Simulation summary

2D heterostructure LaOI/SnS by r2SCAN+rVV10 with HSE06 band edges → conduction band offset (LaOI relative to SnS) 0.413 eV